DFT results

formula; space group; case; method; remark; result; expt.
InAlGaP2As; C2; -; DFT-HSE06; -; volume 22.9 Å³ per atom; -
hafnon (HfSiO4); -; Hf-site La paired with a Si antisite on the Hf site (La_{Hf}–Si_{Hf}); DFT-HSE06; the host may rearrange around La_Hf–Si_Hf(+1); binding energy (positive if they attract) (La_Hf(0) + Si_Hf(+1) → La_Hf–Si_Hf(+1)) 1.05 eV; -
Na3OsCl8; C222; -; DFT-HSE06; -; calculated least direct gap 0.74 eV; -
cubic LaRu2(100)/cubic Si(100) stack; -; -; r2SCAN+rVV10 with HSE06 band edges; this method failed a lab check: a barrier's change between two metals on one substrate; "electron barrier 0.492 eV; hole barrier 0.623 eV"; -
zinc-blende BN; -; -; DFT-r2SCAN; -; "band gap's slope at 300 K -0.12 meV/K; band gap's zero point shift -436 meV; band gap's shift at 300 K -447 meV; band gap's change from 0 to 300 K -11 meV; mean electronic permittivity 4.50"; electronic permittivity = 4.5 (cubic, 300 K)
Cr(O2)F4; P-1; -; DFT-HSE06; -; calculated band gap 0.78 eV; -
TiAs2O7; P21/c; at 600 K; DFT-r2SCAN; -; "median free path (heat carriers) 4.9 nm; median speed (heat carriers) 2.5 km/s; median lifetime (heat carriers) 2.1 ps"; -
EuAuAs; P63/mmc; (10-10) surface, top layer AuAs, then 2 Eu; DFT-r2SCAN; -; work function 4.62 eV; -
PtAu3Ga2; Cmc21; -; DFT-r2SCAN; -; volume 16.9 Å³ per atom; -
NbRuGe; P-6m2; -; revTPSS; -; "density of states within about 0.2 eV of the Fermi level 0.496 states/eV per atom; mean Fermi velocity 5.719 10⁵ m/s"; -
RbNaPaS3; P21/m; -; r2SCAN+rVV10; -; "electron mass (along b) 8.7 m_e; electron mass (at 2° from [10−1]) 14 m_e; electron mass (at 11° from [101]) 20 m_e"; -
Au; -; -; DFT-r2SCAN; -; "lattice constant a 4.124 Å; density 18.65 g/cm³; mean distance to the nearest neighbour 2.916 Å; mean distance from Au to its 12 nearest neighbours 2.916 Å"; a = 4.079 Å (cubic, 300 K), density = 19.31 g/cm³ (fcc)
Cd2Zn3Te5; I-4m2; -; DFT-r2SCAN; -; "lowest optical phonon at the zone centre (negative if imaginary) 32.40 cm⁻¹; mean electronic relative permittivity 7.770; long-wavelength refractive index (mean over directions) 2.787"; -
monoclinic HgCdO2(11-1)/cubic ScF3(110) interface; -; -; r2SCAN+rVV10 with HSE06 band edges; -; "valence offset (film less substrate) 4.31 eV; conduction offset (film less substrate) -2.63 eV"; -
ordered GeSe0.875S0.125; P-1; -; r2SCAN+rVV10; -; "percent change of axes for 1 percent of volume (a) 0.15; percent change of axes for 1 percent of volume (b) 0.15; percent change of axes for 1 percent of volume (c) 0.38"; -
LaAg2SnGe; I4mm; -; DFT-r2SCAN; -; "shear modulus 38.6 GPa; Young's modulus 99.6 GPa; Poisson ratio 0.29; density 7.96 g/cm³; hydrostatic bulk modulus 79.1 GPa; universal anisotropy index 0.18"; -